Calculated properties

| Crystal | Symmetry | System | Method | Remark | Result |
|---|---|---|---|---|---|
| monoclinic LaO4Ta | - | - | r²SCAN | - | closest Ta–O contact distance 1.92 angstrom; closest La–O contact distance 2.37 angstrom |
| AgCl5MnNa2 | Cmc21 | - | r²SCAN+U | - | formation energy relative to the convex hull 37 meV atom⁻¹; ρ 3.01 g/cm³ |
| MgO5Si2 | Cmcm | fixed MgTi2O5 cell | HSE06 | - | calculated smallest valence-to-conduction band gap at the same k-point 4.789 eV |
| RbLiZrTe3 | P21/m | - | r²SCAN+rVV10 | - | mean net atomic charge of Rb from Bader analysis 0.80 e; mean net atomic charge of Li from Bader analysis 0.86 e; mean net atomic charge of Zr from Bader analysis 1.84 e; mean net atomic charge of Te from Bader analysis -1.17 e |
| B4Sc | P4/mbm | point defect Zr_Sc, 1 in every 8 substituted | HSE06 | - | mean density of states in a window of roughly ±0.4 eV centred on EF 0.103 states/eV per atom |
| Ba3Hf2VO9 | C2/m | - | r²SCAN+U | - | closest V–O contact distance 1.89 angstrom; closest Hf–O contact distance 2.05 angstrom; closest Ba–O contact distance 2.84 angstrom |
| Ag2CdS3SeSi | Cm | - | r²SCAN | - | max. principal κL (300 K, BTE, r2SCAN) 0.58 W m⁻¹ K⁻¹ |
| Ni3Zn | Pmmn | - | r²SCAN | - | cell volume per atom 11.0 Å³ per atom |
| LiCrGe2O6 | P21/c | - | PBEsol | - | effective isotropic shear modulus μ 56.0 GPa; polycrystalline elastic modulus E 143 GPa; isotropic Poisson ratio ν 0.276; single-crystal elastic constant C11 190 GPa; single-crystal elastic constant C12 87.2 GPa; single-crystal elastic constant C13 73.0 GPa |
| ClN3 | Cmc21 | - | HSE06+D3 | - | distance from chlorine to the furthest atom in its first coordination sphere 1.719 angstrom |
| Ga2Te3 | Cc | holes | r²SCAN + spin-orbit coupling | The undoped crystal's own electrons and holes change the coefficient by 10 μV/K or more up to 10¹⁸ per cm³ at 900 K, and the second set's often at heavier doping and lower temperature too. Those values hang on the gap, and on giving electrons and holes the same relaxation time. r2SCAN usually makes a gap too narrow. HSE06 gives these bands a gap of 1.15 eV | maximum power factor per unit relaxation time (PF/τ) at 300 K 4.2 ×10¹⁰ W/(m K² s); maximum power factor per unit relaxation time (PF/τ) at 600 K 14 ×10¹⁰ W/(m K² s); maximum power factor per unit relaxation time (PF/τ) at 900 K 24 ×10¹⁰ W/(m K² s) |
| AuGe4Ni4PdRh2 | I4mm | ε_biax = +1.6% in the (001) plane | r²SCAN | - | lattice parameter a 5.173 angstrom; unit cell dimension c 12.26 angstrom; ρ 10.47 g/cm³; average nearest-neighbor distance ⟨dNN⟩ 2.384 angstrom; min. Ge–1NN distance 2.346 angstrom; distance from germanium to the furthest atom in its first coordination sphere 2.690 angstrom |
| KBaSb | F-43m | - | the relaxation of a second structure type (r²SCAN) | - | DFT energy gap difference (ZrBeSi-type minus starting phase) -0.90 eV; relative volume change on going to the ZrBeSi-type phase -16.3 % |
| FrAuI2Cl | I4/mmm | (100) surface, 16.2 Å film | HISS | - | surface electron affinity 4.83 eV |
| amorphous Ga0.6Zr0.4O1.24N0.31 on 4H-SiC | - | - | r²SCAN with hybrid band edges | a learned potential made the glass; this method failed a lab check: barrier for electrons | CBM of the insulator relative to the semiconductor -0.302 eV |
| Ca3ZrTa3N8 | R-3m | - | r²SCAN | - | closest Ta–N contact distance 2.12 angstrom; closest Zr–N contact distance 2.18 angstrom; closest Ca–N contact distance 2.43 angstrom |
| Sr3PbS4 | Pmmm | - | r²SCAN+rVV10 | - | electron effective mass m* 0.28 m₀ |
| CoLiSnZr | F-43m | - | r²SCAN | - | closest Li–Sn contact distance 2.71 angstrom; closest Zr–Co contact distance 2.71 angstrom |
| Ca2MgPd2 | Immm | - | r²SCAN | - | hyperbolic bandwidth 0.00 eV; mean interband ε″ (800–2500 nm) 25 |
| LaZn2PN4 | I-42m | (101) surface, ending in half a plane of La over N | r²SCAN | - | calculated surface band gap 1.54 eV |
| AuO | C2/c | valence-band holes | r²SCAN + spin-orbit coupling | The undoped crystal's own electrons and holes change the coefficient by 10 μV/K or more up to 10²⁰ per cm³ at 300 K, up to 10²¹ at 600 K and up to 10²¹ at 900 K, and the second set's often at heavier doping and lower temperature too. Those values, of which some even have their sign reversed, hang on the overlap, and on giving electrons and holes the same relaxation time. r2SCAN can close a real gap. HSE06 gives these bands a gap of 0.08 eV | absolute Seebeck coefficient S(T = 900 K) at doping level N = 1e+18 cm⁻³ -5 uV/K; absolute Seebeck coefficient S(T = 900 K) at doping level N = 1e+19 cm⁻³ -5 uV/K; absolute Seebeck coefficient S(T = 900 K) at doping level N = 1e+20 cm⁻³ 0 uV/K; absolute Seebeck coefficient S(T = 900 K) at doping level N = 1e+21 cm⁻³ 40 uV/K |
| monoclinic HfO2 | P21/c | Ba on Hf's site next to Ta on Hf's site | HSE06 | the host may rearrange around Ba_Hf–Ta_Hf(+2); a lower state of Ba_Hf–Ta_Hf(+2) may be missing | M_tot (q = +2) 1 Bohr magnetons |
| La2Ni2GeP | P-6m2 | - | r²SCAN | - | La 5d projected DOS at the Fermi level (states/eV per La atom) 0.37; La 4f projected DOS at the Fermi level (states/eV per La atom) 0.056; Ni 3d projected DOS at the Fermi level (states/eV per Ni atom) 0.58; Ge 4s projected DOS at the Fermi level (states/eV per Ge atom) 0.011; Ge 4p projected DOS at the Fermi level (states/eV per Ge atom) 0.61; P 3p projected DOS at the Fermi level (states/eV per P atom) 0.21 |
| K4Pa3ScTe8 | R-3m | - | r²SCAN+rVV10 | - | E_f -1.23 eV/atom |